Cu2Hg2In2Te3S3 (space group P1) by DFT (r2SCAN) => unit cell volume 325.9 Å³, number of formula units Z 1